* AlOsMn (space group P4/nmm, No. 129), +1% strain applied along the [100] axis: PBEsol minimum optical phonon frequency ω_min at the Γ point (imaginary modes negative) 125.1 cm^-1
* Mg₂Er (space group P6₃/mmc, No. 194): r2SCAN Bader volume averaged over Er sites 25.8 Å3, Bader volume averaged over Mg sites 19.7 Å3
* Cu2ZnSnS4 (space group Fmm2): B3PW91 calculated minimum direct energy gap 1.473 eV
* C₂H₁₂Cl₄N₆Zn (space group P1̄, No. 2): r2SCAN+rVV10 average Zn Bader charge 1.15 e, average C Bader charge 1.85 e, average N Bader charge -1.31 e, average H Bader charge 0.48 e, average Cl Bader charge -0.70 e
* AgSe₂O₅ (space group C2/c, No. 15): r2SCAN+rVV10 shifted to the HSE06 gap index of refraction for c-polarized light (589 nm) 1.28, RI (589 nm, ⊥ bc plane) 2.06, refractive index for 589 nm light polarised parallel to the b-axis 2.22
* double perovskite TaScBa₂O₆ (space group Fm3̄m, No. 225), substitutional Zr impurity at the Sc site: HSE06 (remark: further charges may be stable) ε(+1/0) − Ev 4.66 eV, Ec − ε(+1/0) 0.00 eV
* β-Zr₂N₂S, for T = 300 K: r2SCAN lattice thermal conductivity κL in the a direction 22 W/(m K), lattice thermal conductivity along the b axis 22 W/(m K), c-axis phonon thermal conductivity kph 12 W/(m K)
* P-4m2 HgCdTe2(001) [zincblende (100)] on I4/mmm Ca4As2O(001): r2SCAN+rVV10 work of separation 0.739 J/m^2, shortest film–substrate distance 2.66 Å, interface dipole 1.35 eV